{"compound": "cubic Hg₃S₂F₂", "space_group": "I2₁3, #199", "system": "CB electrons", "method": "HSE06 + SOC", "maximum PF/τ at 300 K [×10¹⁰ W/(m K² s)]": 2.4, "maximum PF/τ at 600 K [×10¹⁰ W/(m K² s)]": 6.6, "maximum PF/τ at 900 K [×10¹⁰ W/(m K² s)]": 12}